Computed values

Y2MgS4 in Cmc2_1 | DFT (r2SCAN) | volume of the unit cell (28 atoms) 606.8 Å³ | volume per atom 21.67 Å³
MAX-phase Hf2SnN | DFT (r2SCAN) | volume of the unit cell (Z = 2) 132.8 Å³
Cu2InRuO6 in C2/c | r²SCAN+U | volume of the unit cell 475.2 Å³ | number of atoms in the cell 40
FePt2Ni in P4/mmm | DFT-PBEsol | volume of the unit cell 52.70 Å³ | number of atoms in the cell 4 | volume per atom 13.18 Å³
Bi4GeS7 in P-3m1 | HSE06+D3 | volume of the unit cell (Z = 1) 285.2 Å³
FrCs2I2Br in Cm | PET-MAD-S 1.6 (machine-learned potential) | volume of the unit cell 1364 Å³ | number of formula units Z 4 | volume per atom 56.83 Å³
CsSnBi in C222_1 | DFT (r2SCAN) | volume of the unit cell (24 atoms) 1047 Å³
CaS3 in Aea2 | DFT (r2SCAN) | volume of the unit cell 358.3 Å³ | number of formula units Z 4
AlRhF6 in R-3 | DFT-PBEsol | volume of the unit cell (hexagonal axes) 269.7 Å³ | number of formula units Z 3 | volume per atom 11.24 Å³
Tb7PtI12 in R-3 | r²SCAN+rVV10 | volume of the unit cell (hexagonal axes) 2189 Å³ | number of formula units Z 3 | volume per atom 36.49 Å³
Ba3TeSe2 in Immm | r²SCAN+rVV10 | volume of the unit cell (Z = 2) 461.0 Å³
Ag2CO3 in P21/m | PET-OMat-S+D3(BJ) (machine-learned potential) | volume of the unit cell 150.5 Å³ | number of atoms in the cell 12